{"compound": "Ag2I6Se", "space_group": "C2/m", "method": "r2SCAN+rVV10", "remark": "without LO-TO splitting", "highest-frequency Γ mode without LO–TO splitting [cm⁻¹]": 172}
{"compound": "B2Co2La", "space_group": "I4/mmm", "system": "under uniaxial strain of +2% in the [001] direction", "method": "CHGNet 0.3.0 (machine-learned potential)", "remark": "without LO-TO splitting", "highest-frequency Γ mode without LO–TO splitting [cm⁻¹]": 582}